1. CsTlI2 (R3m): PBEsol unit cell volume (hexagonal axes, 12 atoms) 569.8 Å³, volume per atom 47.48 Å³